LaY3O6 (Cm) by r²SCAN => unit cell volume 285.6 Å³, number of atoms in the cell 20
Ti5Te (Cmmm) by r²SCAN => conventional cell volume 212.2 Å³, number of atoms in the cell 12
InBNP (P-6m2) by PBE+D3(BJ) => cell volume (Z = 1) 68.06 Å³
CaAlN (P4/nmm) by r²SCAN => unit cell volume (Z = 2) 95.76 Å³
BeZn5S4Se2 (P3m1) by MACE-MPA-0+D3(BJ) (machine-learned potential) => unit cell volume (Z = 1) 235.4 Å³
ε-Ag3Sn (Pmmn) by LDA => unit cell volume 141.6 Å³, number of atoms in the cell 8, volume per atom 17.70 Å³
SnCdSe2 (P4/mmm) by PBE => unit cell volume 102.4 Å³, number of formula units Z 1
Heusler NbNi2Al by PBEsol => cell volume V 207.8 Å³, number of atoms in the cell 16
AuPb2Sn2 (Aea2) by PBE => volume of the conventional unit cell (20 atoms) 566.7 Å³
RuNiAl2 (P4/mmm) by PBEsol => cell volume 50.13 Å³, number of atoms in the cell 4
Sr3La2Te10 (I4/mmm) by rev-vdW-DF2 => volume of the conventional unit cell (30 atoms) 992.4 Å³, volume per atom 33.08 Å³
Sn2CrTe2F2 (P-4m2) by PBEsol (remark: not the ground state) => cell volume V 155.8 Å³, number of atoms in the cell 7
Rb2BeO2 (I4/mmm) by LDA => unit cell volume (10 atoms) 193.3 Å³
Rb4In2S5 (P-1) by r2SCAN+rVV10 => unit cell volume 684.9 Å³, number of formula units Z 2, volume per atom 31.13 Å³
Ag2AlSn (P-6m2) by LDA => unit cell volume (Z = 1) 79.15 Å³
BaLaPt2Si6 (P4mm) by r²SCAN => unit cell volume (Z = 1) 190.3 Å³
In12OsV3O28 (Imm2) by r²SCAN => conventional cell volume 1061 Å³, number of atoms in the cell 88
ordered Mg0.25Cd0.5Zn0.25Se (P-42m) by r²SCAN => conventional cell volume 211.9 Å³, number of atoms in the cell 8
AlGa2PAs2 (C2/m) by GFN1-xTB (tight binding) => volume of the unit cell (12 atoms) 219.5 Å³
BaCdGaF7 (C2/c) by r²SCAN => volume of the conventional unit cell 1112 Å³, number of formula units Z 8
ZnIn4P4S (R3m) by HSE06+D3 => volume of the conventional unit cell (hexagonal axes, Z = 3) 714.3 Å³
fluorite-type cobalt disilicide (Fm-3m) by r²SCAN => volume of the conventional unit cell (12 atoms) 150.1 Å³, volume per atom 12.51 Å³
Mg3WS6 (Fm-3m) by PBEsol => unit-cell volume (Z = 4) 841.5 Å³
NaLi2AsS4 (Pna2_1) by r²SCAN => unit-cell volume 738.6 Å³, number of atoms in the cell 32
Sc4Au3In (R-3m) by PBEsol => cell volume (hexagonal axes, 24 atoms) 469.4 Å³
Cd6Se5Te (R3) by bond-order (force field) => unit-cell volume (hexagonal axes, Z = 3) 1026 Å³, volume per atom 28.50 Å³
BaFe2Si (P6_3/mmc) by PBEsol (remark: doubtful) => volume of the conventional unit cell 158.4 Å³, number of formula units Z 2
ThBiSe (P4/nmm) by PBEsol => cell volume (Z = 2) 162.9 Å³
SbTe2I (Pmma) by PBEsol => cell volume V 279.0 Å³, number of formula units Z 2
tungsten monophosphide (P6_3mc) by WC => unit cell volume (4 atoms) 63.89 Å³
RbCuAg2Se2 (C2/m) by WC (remark: doubtful: it relaxed to a cell whose proportions differ from the given one's by over 8%) => unit cell volume (12 atoms) 335.4 Å³
Ga5PAs3Sb (R3m) by GFN1-xTB (tight binding) => unit-cell volume (hexagonal axes) 740.2 Å³, number of formula units Z 3